tetragonal NiPd5Se (space group P4/mmm) / r²SCAN with spin–orbit coupling / Ni orbital moment for magnetization along the b axis 0.085 Bohr magnetons / orbital moment per Ni atom (M ∥ c) 0.082 Bohr magnetons
tetragonal CoPdAl2 (space group P4/mmm) / r²SCAN with spin–orbit coupling / orbital moment per Pd atom (M ∥ c) 0.000 Bohr magnetons / Pd orbital moment for magnetization along the a axis 0.003 Bohr magnetons
tetragonal VAgAu2 (space group P4/mmm) / r²SCAN with spin–orbit coupling / orbital moment per Ag atom (M ∥ c) 0.002 Bohr magnetons / Ag orbital moment for magnetization along the a axis 0.004 Bohr magnetons
tetragonal Nb4FeGa (space group P4/mcc) / r²SCAN with spin–orbit coupling / orbital moment per Nb atom (M ∥ c) -0.003 Bohr magnetons / orbital moment per Fe atom (M ∥ c) 0.056 Bohr magnetons / Nb orbital moment for magnetization along the a axis 0.002 Bohr magnetons
monoclinic SrMnF5 (space group C2/c) / r²SCAN with spin–orbit coupling / orbital contribution to the Mn magnetic moment with spins oriented along [−0.01 0 1] -0.027 Bohr magnetons / Mn orbital moment for magnetization along the b axis -0.011 Bohr magnetons
orthorhombic Y2CoGe (space group Amm2) / r²SCAN with spin–orbit coupling / orbital moment per Co atom (M ∥ c) 0.092 Bohr magnetons / orbital moment per Ge atom (M ∥ c) -0.001 Bohr magnetons / Co orbital moment for magnetization along the a axis 0.077 Bohr magnetons
tetragonal HfNbMnFe (space group P4mm) / r²SCAN with spin–orbit coupling / orbital moment per Nb atom (M ∥ c) -0.002 Bohr magnetons / Nb orbital moment for magnetization along the a axis -0.004 Bohr magnetons
rhombohedral Hf2FeCo3 (space group R-3m) / r²SCAN with spin–orbit coupling / orbital moment per Fe atom (M ∥ c) 0.077 Bohr magnetons / orbital moment per Co atom (M ∥ c) 0.094 Bohr magnetons / Fe orbital moment for magnetization along the a axis 0.044 Bohr magnetons / Co orbital moment for magnetization along the a axis 0.098 Bohr magnetons
MnTiTe3 (space group R-3) / r²SCAN with spin–orbit coupling / Ti orbital moment for magnetization along the a axis -0.002 Bohr magnetons
tetragonal TiVSn (space group I4/mmm) / r²SCAN with spin–orbit coupling / orbital moment per V atom (M ∥ c) -0.022 Bohr magnetons / V orbital moment for magnetization along the a axis -0.021 Bohr magnetons
orthorhombic La2FeRu2 (space group Immm) / r²SCAN with spin–orbit coupling / La orbital moment for magnetization along the b axis -0.003 Bohr magnetons
orthorhombic CrSBr (space group Pmmn) / r²SCAN with spin–orbit coupling / Cr orbital moment for magnetization along the a axis -0.011 Bohr magnetons
tetragonal CrRhAl5 (space group P4/mmm) / r²SCAN with spin–orbit coupling / orbital moment per Rh atom (M ∥ c) 0.006 Bohr magnetons / Rh orbital moment for magnetization along the a axis 0.004 Bohr magnetons
tetragonal YMoMnSi2 (space group I-4m2) / r²SCAN with spin–orbit coupling / orbital moment per Y atom (M ∥ c) -0.001 Bohr magnetons / orbital moment per Mo atom (M ∥ c) -0.011 Bohr magnetons
tetragonal Y3Co2Ga (space group P4/mmm) / r²SCAN with spin–orbit coupling / orbital moment per Co atom (M ∥ c) 0.054 Bohr magnetons / Co orbital moment for magnetization along the a axis 0.057 Bohr magnetons
orthorhombic Ca2CoIr2 (space group Immm) / r²SCAN with spin–orbit coupling / orbital moment per Co atom (M ∥ c) 0.082 Bohr magnetons
tetragonal CrTiGeO6 (space group P4_2nm) / r²SCAN with spin–orbit coupling / orbital moment per Cr atom (M ∥ c) -0.029 Bohr magnetons / Cr orbital moment for magnetization along the a axis -0.030 Bohr magnetons
orthorhombic VSe2 (space group Fmm2) / r²SCAN with spin–orbit coupling / V orbital moment for magnetization along the a axis 0.004 Bohr magnetons / Se orbital moment for magnetization along the a axis 0.003 Bohr magnetons / orbital moment per V atom (M ∥ c) 0.004 Bohr magnetons / orbital moment per Se atom (M ∥ c) 0.003 Bohr magnetons
FeCoGe4 (space group Cmmm) / r²SCAN with spin–orbit coupling / Co orbital moment for magnetization along the b axis 0.019 Bohr magnetons
monoclinic CoNi2 (space group C2/m) / r²SCAN with spin–orbit coupling / Co orbital moment for magnetization along the b axis 0.079 Bohr magnetons
tetragonal Pd9PtCu2 (space group P4/mmm) / r²SCAN with spin–orbit coupling / orbital moment per Cu atom (M ∥ c) 0.005 Bohr magnetons
orthorhombic Cr2FeIr (space group Immm) / r²SCAN with spin–orbit coupling / Fe orbital moment for magnetization along the a axis 0.072 Bohr magnetons / Cr orbital moment for magnetization along the b axis 0.020 Bohr magnetons / Fe orbital moment for magnetization along the b axis 0.062 Bohr magnetons
tetragonal MnRh2Ir5 (space group I4/mmm) / r²SCAN with spin–orbit coupling / orbital moment per Mn atom (M ∥ c) 0.077 Bohr magnetons / Mn orbital moment for magnetization along the a axis 0.095 Bohr magnetons
HfCr2Ga4 (space group I4/mmm) / r²SCAN with spin–orbit coupling / Cr orbital moment for magnetization along the a axis -0.010 Bohr magnetons